non-crystalline Hf0.45Mg0.39Zr0.16O1.447N0.109 / r2SCAN+rVV10 (remark: a learned potential made the glass) / density (d) 6.845 g/cm^3 / modulus of elasticity 140.610 GPa / mean coordination of the cations 5.686 / mean bond length 2.083 angstrom / per-atom formation energy -3.316 eV/atom
In4 Pd3 Ru1 (space group P4/mmm) / DFT-r2SCAN / reflectance at a wavelength of 450 nm 39 % / reflectance at a wavelength of 550 nm 43 % / reflectance at a wavelength of 633 nm 58 % / reflectance at a wavelength of 650 nm 59 %
R-3m KHoS2(10-11) on Fd-3m Si(100) / r2SCAN+rVV10 / ideal work of separation (W_sep) 1.05 J m-2 / minimum distance across the interface d_min 2.21 angstrom / interface dipole potential -2.15 eV
double perovskite Sr2CaWO6 (space group P2_1/c) / r2SCAN shifted to the HSE06 gap / long-wavelength refractive index 2.00 / high-frequency relative permittivity 4.01 / refractive index n (λ = 589 nm) 2.05 / zero-frequency electronic birefringence Δn(0) 0.011 / 589 nm birefringence 0.013 / νd 28
Co1 Mn1 Ni4 (space group Pmmm) / DFT-r2SCAN / calculated VBM–CBM gap 0.00 eV
NASICON-type NaHf2(AsO4)3, substitutional fluorine on the oxygen site (F_O), at (0.02, 0.18, 0.92), Wyckoff 36f, defect E_form minimized over allowed chemical potentials / r2SCAN with HSE06 band edges (remark: further charges may be stable) / formation energy (EF = Eg/2) 1.27 eV
Ag5 Se1 (space group P-62m) / DFT-r2SCAN / shortest Ag–Ag distance 2.91 angstrom / shortest Ag–Se bond length 2.95 angstrom
CeAsO3 (space group P21/c) / r2SCAN+U / me*[010] 27 m₀ / me* along c 48 m₀